Computed values

r²SCAN+rVV10 gives monoclinic C<sub>4</sub>H<sub>3</sub>Cl<sub>2</sub>NS (space group No. 14) a quadrupole coupling size (S) of 27.1 MHz and a highest NQR line (S) of 14.3 MHz.

r²SCAN+rVV10 gives rhombohedral Ag<sub>2</sub>ReBr<sub>6</sub> (space group No. 148) a nearest neighbours (Re–Br) of 2.52 Å and a nearest neighbours (Ag–Br) of 2.76 Å.

DFT (r2SCAN) predicts that rhombohedral KNa<sub>4</sub>Cl<sub>5</sub> (space group No. 166) has a calculated least direct gap of 5.83 eV.

DFT (r2SCAN) gives orthorhombic Sc<sub>6</sub>GeS<sub>4</sub> (space group No. 63) a mean Bader charge (Sc) of 1.48 e, a mean Bader charge (Ge) of -2.20 e and a mean Bader charge (S) of -1.66 e.

hybrid DFT (HSE06) gives Ba2SnBiP (space group P21/m) a calculated band gap of 0.0 eV.

r²SCAN+rVV10 gives a-Ge<sub>40</sub>Se<sub>33</sub>Si<sub>27</sub> (remark: a learned potential made the glass) a density of 4.23 g/cm³.

DFT (r2SCAN) gives tetragonal Mg<sub>5</sub>Zn<sub>2</sub>In (space group No. 140) a colour CIELAB (L*) of 93, a colour CIELAB (a*) of 0.00, a colour CIELAB (b*) of 0.00 and a colour CIELAB (C*) of 0.00.

MS2 predicts that orthorhombic ScTa<sub>2</sub>In<sub>3</sub> (space group No. 65) has a density of states within about 0.2 eV of the Fermi level of 0.593 states/eV per atom.

DFT (PBE) predicts that C15 ScAl<sub>2</sub> (space group No. 227) has an energy of formation of -0.5 eV per atom. When it is measured, the formation enthalpy is -141.6 kJ/mol (reaction calorimetry).

DFT (r2SCAN) gives orthorhombic Yb<sub>8</sub>Si<sub>11</sub> (space group No. 44) a mean Bader charge (Yb) of 1.33 e and a mean Bader charge (Si) of -0.97 e.

DFT (r2SCAN) gives tetragonal Hf<sub>2</sub>ZrAu<sub>4</sub>Sn<sub>4</sub> (space group No. 121) a nearest neighbours (Au–Sn) of 2.73 Å, a nearest neighbours (Zr–Au) of 2.73 Å and a nearest neighbours (Hf–Au) of 2.75 Å.

DFT (r2SCAN) gives monoclinic Ba<sub>2</sub>Bi<sub>2</sub>O<sub>5</sub> (space group No. 14) an electronic permittivity of 4.76, an ionic permittivity of 32.0, a refractive index of 2.18, a birefringence of 0.186, a reflectance below the gap of 0.138 and an electronic polarisability of 22.5 Å³ per formula unit.

DFT (r2SCAN) gives cubic Pt<sub>2</sub>SiGe<sub>3</sub> (space group No. 224) a volume of 18 Å³ per atom.

r²SCAN+rVV10 with HSE06 band edges gives La on Bi's site in alpha-Bi2O2(SeO3) (space group Aem2) (site 8d at 0.11 0.09 0.47, in the growth that favours it most) (remark: Its formation energy is below zero at every Fermi level, so either the crystal takes up this defect in bulk, or a competing phase that would limit it isn't listed) a formation energy with Fermi level at valence band top (charge +3) of -1.77 eV and a formation energy with Fermi level at valence band top (charge 0) of -0.12 eV.

r²SCAN+D3(BJ) gives a neutral Sn vacancy (site 2 of 2) in ZrSn4Se10 (space group P-3m1) (45-atom cell, from the pure elements) (remark: doubtful: the cell's symmetry or starting geometry may have kept it from a lower structure) a defect formation energy of 5.3 eV.

hybrid DFT (HSE06) predicts that orthorhombic Al<sub>3</sub>B<sub>2</sub>Sb<sub>5</sub> (space group No. 44) has a calculated smallest direct gap of 0.919 eV.

DFT (r2SCAN) gives tetragonal SrNbNO<sub>2</sub> (space group No. 99) (+1.5% shear strain between [100] and [001]) a lowest optical phonon at the zone centre (negative if imaginary) of 139.3 cm⁻¹, a mean electronic relative permittivity of 4.943 and a long-wavelength refractive index (mean over directions) of 2.223.

DFT (PBEsol) gives hcp indium (space group No. 194) a lowest optical phonon at the zone centre (negative if imaginary) of 37.14 cm⁻¹.

r²SCAN + spin-orbit coupling predicts that electron carriers in triclinic Cu<sub>2</sub>ZnSnSe<sub>3</sub>S (space group No. 1) (remark: The undoped crystal's own electrons and holes change the coefficient by 10 μV/K or more up to 10¹⁸ per cm³ at 600 K and up to 10¹⁹ at 900 K, and the second set's often at heavier doping and lower temperature too. Those values hang on the gap, and on giving electrons and holes the same relaxation time. r2SCAN usually makes a gap too narrow. HSE06 gives these bands a gap of 0.86 eV) has a highest power factor over relaxation time (with a coefficient of at least 100 microvolt per K, 300 K) of 0.84 ×10¹⁰ W/(m K² s) and a highest power factor over relaxation time (with a coefficient of at least 100 microvolt per K, 600 K) of 12 ×10¹⁰ W/(m K² s).

r²SCAN + spin-orbit coupling predicts that orthorhombic Ga<sub>5</sub>P<sub>3</sub>Se<sub>3</sub> (space group No. 25) (remark: The undoped crystal's own electrons and holes change the coefficient by 10 μV/K or more up to 10¹⁸ per cm³ at 900 K, and the second set's often at heavier doping and lower temperature too. Those values hang on the gap, and on giving electrons and holes the same relaxation time. r2SCAN usually makes a gap too narrow. HSE06 gives these bands a gap of 1.58 eV) has a undoped conductivity over relaxation time (a, 600 K) of 0.00029 ×10¹⁸ per Ω m s, a undoped conductivity over relaxation time (a, 900 K) of 0.017 ×10¹⁸ per Ω m s, a undoped conductivity over relaxation time (b, 600 K) of 8e-05 ×10¹⁸ per Ω m s, a undoped conductivity over relaxation time (b, 900 K) of 0.0047 ×10¹⁸ per Ω m s, a undoped conductivity over relaxation time (c, 600 K) of 0.00013 ×10¹⁸ per Ω m s and a undoped conductivity over relaxation time (c, 900 K) of 0.0070 ×10¹⁸ per Ω m s.

DFT (r2SCAN) predicts that cubic Ag<sub>2</sub>Cu<sub>2</sub>F<sub>7</sub> (space group No. 227) has a log moment slope with log volume of 0.01 and a hydrostatic bulk modulus of 98.4 GPa.

DFT (r2SCAN) gives orthorhombic ScPdAl<sub>2</sub> (space group No. 63) a calculated band gap of 0.0 eV.

DFT (r2SCAN) gives tetragonal Ba<sub>2</sub>PdPt<sub>4</sub>Ge<sub>3</sub> (space group No. 115) a permittivity at 633 nm (ε1) of -2.0 and a permittivity at 633 nm (ε2) of 13.

hybrid DFT (HSE06) gives the C-C pair (C<sub>As</sub>–C<sub>As</sub>) in gallium arsenide a binding energy (positive if they attract) (Fermi level at the valence band's top) of -0.49 eV, a binding energy (positive if they attract) (Fermi level at mid-gap) of -0.49 eV, a binding energy (positive if they attract) (Fermi level at the conduction band's bottom) of -0.49 eV and a binding energy (positive if they attract) (between neutral defects) of -0.49 eV.

r²SCAN + spin-orbit coupling predicts that monoclinic Ca<sub>3</sub>Th<sub>2</sub>ZrN<sub>6</sub> (space group No. 12) has a valence spin splitting of 0.00 meV, a valence spin splitting coefficient α of 0.00 eV Å, a conduction spin splitting of 0.00 meV and a conduction spin splitting coefficient α of 0.00 eV Å.

r²SCAN+rVV10 predicts that monoclinic Ga<sub>2</sub>Se<sub>3</sub> (010) deposited on half-Heusler DyNiSb (110) has a work of separation of 1.37 J/m², a shortest distance across of 2.21 Å and an interface dipole of 0.853 eV.

DFT (r2SCAN) predicts that hexagonal BaYSi<sub>4</sub>N<sub>7</sub> (space group No. 186) has an electrons per atom (filled shells, N 2p) of 4.5 and a band centre from the valence band top (filled shells, N 2p) of -3.16 eV.

r²SCAN+rVV10 gives orthorhombic Cs<sub>2</sub>WSe<sub>4</sub> (space group No. 62) (remark: without LO-TO splitting) a top optical phonon of 328 cm⁻¹.

r²SCAN+rVV10 predicts that monoclinic AgVS<sub>2</sub> (space group No. 8) (remark: the magnetic order is undecided) has a largest atomic moment of 1.74 μB and a magnetisation of 0.32 T.

r²SCAN+rVV10 gives orthorhombic LaRh (001) deposited on monoclinic Cu<sub>2</sub>GeSe<sub>3</sub> (010) (remark: this method failed a lab check: work of separation) a work of separation of 2.24 J/m².

DFT (r2SCAN) predicts that rhombohedral Ti<sub>2</sub>GeWN<sub>6</sub> (space group No. 146) has a density of 6.93 g/cm³ and a cohesive energy of 5.73 eV/atom.

DFT (r2SCAN) gives RhPt6Sn (space group P4/mmm) an electrons per atom (filled shells, Rh 4d) of 8.1, a band centre from the Fermi level (filled shells, Rh 4d) of -2.73 eV, an electrons per atom (filled shells, Pt 5d) of 9.0, a band centre from the Fermi level (filled shells, Pt 5d) of -3.47 eV, an electrons per atom (filled shells, Sn 5s) of 1.4 and a band centre from the Fermi level (filled shells, Sn 5s) of -8.77 eV.